DFT results

silver tantalate (R-3) by HSE => volume of the conventional unit cell (hexagonal axes) 414.9 Å³, number of atoms in the cell 30
Rb4H2O2BrCl (Pm) by SevenNet-l3i5 (machine-learned potential) => volume of the conventional unit cell 269.5 Å³, number of atoms in the cell 10
WPt3 (P4/mmm) by BEEF-vdW => volume of the conventional unit cell 63.36 Å³, number of atoms in the cell 4
Na2Ti6O13 (C2/m) by PBE+D3 => volume of the conventional unit cell 512.4 Å³, number of atoms in the cell 42, volume per atom 12.20 Å³
La4RuRh (P21/c) by r²SCAN => volume of the conventional unit cell (12 atoms) 390.2 Å³, volume per atom 32.52 Å³
NbVW2 (F-43m) by GGA-PBEsol => volume of the conventional unit cell 246.4 Å³, number of atoms in the cell 16
In3P2As (Pmm2) by r²SCAN => volume of the conventional unit cell (12 atoms) 319.6 Å³
ScInSe3 (P2_1/m) by GGA-PBEsol => volume of the conventional unit cell 266.7 Å³, number of atoms in the cell 10
α-HGaO2 (Pnma) by GGA-PBEsol => volume of the conventional unit cell 130.5 Å³, number of formula units Z 4
InAl2As2Sb (I-4m2) by PET-OMAD-S (machine-learned potential) => volume of the conventional unit cell 319.6 Å³, number of formula units Z 2, volume per atom 26.63 Å³
Li3Ni2Cr3O8 (F222) by r2SCAN+U => volume of the conventional unit cell (64 atoms) 560.6 Å³
K2PbAs2O7 (R32) by r²SCAN => volume of the conventional unit cell (hexagonal axes, 36 atoms) 645.5 Å³, volume per atom 17.93 Å³